Computed values

| formula | space group | theory | result |
|---|---|---|---|
| YHf2 | R-3m, No. 166 | MACE-MPA-0 (machine-learned potential) | volume of the unit cell (hexagonal axes, 9 atoms) 225.2 Å³ |
| tetragonal hafnium oxide | - | SevenNet-0+D3(BJ) (machine-learned potential) | volume of the unit cell 66.13 Å³; number of atoms in the cell 6 |
| Mg2TiSiO6 | R3, No. 146 | r²SCAN | volume of the unit cell (hexagonal axes, Z = 3) 283.8 Å³; volume per atom 9.460 Å³ |
| V6Ga2CN | C2/m | GGA-PBEsol | volume of the unit cell (20 atoms) 234.1 Å³; volume per atom 11.71 Å³ |
| Ti2ZrS4Se2 | P3m1, No. 156 | vdW-DF-cx | volume of the unit cell (9 atoms) 183.5 Å³; volume per atom 20.39 Å³ |
| antimony(III) oxyfluoride | P2_1/c, No. 14 | vdW-DF-cx | volume of the unit cell 196.0 Å³; number of atoms in the cell 12 |
| YPd3Al2 | P6/mmm | r²SCAN | volume of the unit cell (6 atoms) 104.4 Å³ |
| CaPbZrTiO6 | P4mm, No. 99 | GGA-PBEsol | volume of the unit cell 130.3 Å³; number of formula units Z 1 |